First-principles data

compound & expt. & theory & theoretical density [g/cm3] & decomposition energy (negative if stable) [meV atom⁻¹] & cohesion energy [eV atom⁻¹] & DOS at the Fermi level [per eV per atom] \\
\hline
NaCl-type HfC & density = 12.7 g/cm³ (ceramic, 298 K), cohesive energy = 1510 kJ/mol (B1) & DFT-r2SCAN & 12.66 & -79 & 8.07 & 0.12 \\